Computed values

SrPO3F (strontium monofluorophosphate) (P2_1/c, no. 14), at a temperature of 600 K
functional: r2SCAN
phonon thermal conductivity for a grain size of 100 nm: 1.1 W/m-K
constant-volume volumetric heat capacity ρc_v: 2.68 MJ/(m³ K)